Simulation summary

TiO2-B; SevenNet-l3i5 (machine-learned potential); cell volume V (24 atoms): 293.5 Å³
CsCd2MnI8 [P-1, No. 2]; r²SCAN+U+rVV10; conventional cell volume: 489.1 Å³; number of atoms in the cell: 12
Ba3MgSn [P21/c]; r²SCAN; cell volume: 862.6 Å³; number of atoms in the cell: 20
Ba4Se3S [Pm-3m, No. 221]; PBE; unit cell volume: 287.9 Å³; number of atoms in the cell: 8